crystal	symmetry	theory	result
Cu₄GeP₁₀	R3m	MACE-MPA-0 (machine-learned potential)	cell volume V (hexagonal axes, 45 atoms) 779.4 Å³; volume per atom 17.32 Å³
MgZnYSi2	Pmmm	LDA	cell volume V 89.03 Å³; number of atoms in the cell 5; volume per atom 17.81 Å³
BiSnRb	P6₃mc	r2SCAN+D3(BJ)	cell volume V 241.8 Å³; number of formula units Z 2; volume per atom 40.29 Å³
SnTiSr₂O₆	I4/m	MACE-MPA-0 (machine-learned potential)	cell volume V 258.4 Å³; number of formula units Z 2
NbY₆S₁₂	R3̄	r²SCAN	cell volume V (hexagonal axes) 1338 Å³; number of atoms in the cell 57
Fr2Au2P2Se6	C2/m	r2SCAN+rVV10	cell volume V 739.2 Å³; number of formula units Z 2
GaHf₂N	P6₃/mmc	MS1	cell volume V (8 atoms) 121.5 Å³
half-Heusler PdLuSb	F4̄3m	PET-OMAD-S (machine-learned potential)	cell volume V (Z = 4) 267.7 Å³; volume per atom 22.31 Å³